DFT-LDA run on K3AuO2 (space group Ibam) finished: formation energy = -1.3 eV per atom